Formula; Space group; Case; Method; Magnetization M [μB per atom]
C6H8N2NiO4S; Cmcm; -; r2SCAN+rVV10; 0.0
CePb2RbBr8; P2/m; -; r2SCAN+U; 0.1
PuLiNaS3; P21/m; -; DFT (r2SCAN); 0.7
Sr2YbNbO6; P21/c; -; DFT (PBE); 0.1
TiZnBi2O6; R3; -; DFT (r2SCAN); 0.0
NiCo2Fe5; Cmm2; ε_[100] = +1%, uniaxial; DFT (r2SCAN); 2.2
Ag5Ti; P4/mmm; lattice fixed to that of ZrAg5; DFT (r2SCAN); 0.2
YCu3(OH)6Cl3; P-3m1; -; DFT (r2SCAN); 0.0
Ir6Fe5W; Immm; -; DFT (r2SCAN); 0.0
Ta2K4Se9; P1; -; DFT (r2SCAN); 0.0
ZnCd3S4; P-43m; -; r2SCANh; 0.0
Sr16Cu8O23; P-1; -; r2SCAN+U; 0.0
AlNi4U; F-43m; -; DFT (r2SCAN); 0.1
Al2Mn2Ba; I4/mmm; lattice fixed to that of BaMn2Sn2; hybrid DFT (HSE06); 0.0
Ni2FeCr; I4/mmm; -; DFT (r2SCAN); 0.0
Zn2Cu; P21/m; -; r2SCAN+rVV10; 0.0
ZnCo4; I4/m; -; DFT (r2SCAN); 1.4
K2PtAu3; R-3m; -; DFT (r2SCAN); 0.0
NiBi2SrSe5; P4/mbm; -; DFT (r2SCAN); 0.0
Sn2Ir11RhSc2B2; Pmm2; -; DFT (r2SCAN); 0.0
AuAgCe; P-6m2; -; DFT (r2SCAN); 0.5
AlPO4; P21; -; DFT-LDA; 0.0
CrNbB4; Immm; -; DFT (r2SCAN); 0.0
PdMnS4; Imma; -; DFT (r2SCAN); 0.0